Calculated properties

K2ScPuTe4 (space group P2/m)
functional: r2SCAN+rVV10
electron effective mass m*: 8.80 m0